Compound  Symmetry  Theory  Result
Ac2N2Se  C2/c  HSE06  calculated least direct gap 1.70 eV; calculated band gap with spin-orbit coupling 1.40 eV; calculated least direct gap with spin-orbit coupling 1.71 eV
C3H8N4O2  P21/c, monoclinic  HSE06  calculated least direct gap 4.49 eV; calculated band gap with spin-orbit coupling 4.47 eV
Ba2HI2Cl  P-4m2, tetragonal  HSE06  calculated least direct gap 3.94 eV; calculated band gap with spin-orbit coupling 3.86 eV; calculated least direct gap with spin-orbit coupling 3.86 eV
C17H19Co  P21  r2SCAN+rVV10  calculated least direct gap 2.44 eV
AgRhCs2H6  P-3m1, trigonal  HSE06  calculated least direct gap 3.72 eV; calculated band gap with spin-orbit coupling 3.69 eV
Na2Mn(SO4)2·4H2O  P21/c, monoclinic  HSE06  calculated least direct gap 5.61 eV
AgAuIn2O4  P-6m2  GW (G0W0@HSE06)  calculated least direct gap 2.93 eV; quasiparticle weight at valence top 0.79; quasiparticle weight at conduction bottom 0.83
Hf4Y2BaSe12  P-31m, trigonal  HSE06  calculated least direct gap 2.58 eV; calculated band gap with spin-orbit coupling 1.76 eV